First-principles data

## monoclinic La$_6$AsTe$_3$S$_2$ in C2/m, no. 12
r2SCAN+rVV10 results
E$_F$-referenced center of mass of the occupied S 3p partial DOS: -4.68 eV

## monoclinic PbCo$_3$(P$_2$O$_7$)$_2$ in P2$_1$/c, no. 14
r2SCAN+U and HSE06 results
static dielectric constant ε$_0$: 12

## orthorhombic TaNi$_3$(100) deposited on monoclinic AlWO$_4$(20$\bar{1}$)
r2SCAN+rVV10 results
minimum distance across the interface d$_{min}$: 1.90 angstrom
interface dipole: -0.0894 eV

## hexagonal Zr$_4$GaSnN$_2$ in P$\bar{6}$m2, no. 187, neutral antisite zirconium on the gallium sublattice, relative to the pure elements, supercell of 32 atoms
optB88-vdW results
remark: doubtful: it includes the strain energy of another functional's geometry
formation energy: 1.7 eV

## rhombohedral CdHgSe$_2$ in R$\bar{3}$m, no. 166
SCAN+rVV10 results
mean atomic volume: 23 Å³ per atom

## Fe4NiMgO8 in C2/m, No. 12
r2SCAN+U results
electron mass parallel to the b-axis: 1.1 m_e
conduction-band effective mass along c: 3.6 m_e
effective electron mass along a*: 26 m_e

## orthorhombic BAl$_3$P$_2$As$_2$ in Cmm2, no. 35
PET-MAD-S 1.6 (machine-learned potential) results
remark: without LO-TO splitting
highest optical phonon frequency at Γ: 546 cm⁻¹

## monoclinic Au$_2$P$_3$ in C2/m, no. 12, free holes
HSE06 + spin-orbit coupling results
(S²σ/τ)_max at T = 300 K: 7.7 ×10¹⁰ W/(m K² s)
(S²σ/τ)_max at T = 600 K: 21 ×10¹⁰ W/(m K² s)
(S²σ/τ)_max at T = 900 K: 33 ×10¹⁰ W/(m K² s)

## Li4CrPaO6 in C2
r2SCAN+U shifted to the HSE06 gap results
n$_∞$: 1.92
high-frequency relative permittivity: 3.70
refractive index n (λ = 589 nm): 1.96
Δn (long-wavelength limit): 0.105
589 nm birefringence: 0.114
V-number: 40

## rhombohedral SrZrN$_2$ in R$\bar{3}$m, no. 166
r²SCAN results
calculated density: 5.89 g/cm^3
energy relative to the most stable decomposition products: -85 meV/atom
E$_{coh}$: 5.83 eV/atom

## Se in C2221, holes
HSE06 + spin-orbit coupling results
(S²σ/τ)_max at T = 300 K: 22 ×10¹⁰ W/(m K² s)
(S²σ/τ)_max at T = 600 K: 55 ×10¹⁰ W/(m K² s)
(S²σ/τ)_max at T = 900 K: 75 ×10¹⁰ W/(m K² s)

## Y6Cu2S in P21/c
r²SCAN results
NN Y–S separation: 2.69 angstrom
NN Y–Cu separation: 2.86 angstrom

## tetragonal Y$_2$NiRh$_3$Ga$_4$ in P$\bar{4}$m2, no. 115
r²SCAN results
resistivity–mean free path product along the worst axis: 23.6 ×10⁻¹⁶ Ω m²

## half-Heusler ScPdSb in F-43m
HSE12 results
calculated direct gap E$_g$,dir: 1.605 eV

## monoclinic Ca$_2$CdTeO$_6$ in P2$_1$/c, no. 14, at a temperature of 300 K
r²SCAN results
a-axis lattice thermal conductivity: 2.4 W/mK
lattice contribution to the b-axis thermal conductivity: 2.5 W/mK
κ$_L$,c: 2.3 W/mK

## AuCa2N in #63, neutral V_Au, in the gold-rich limit
r²SCAN results
formation energy: 0.8 eV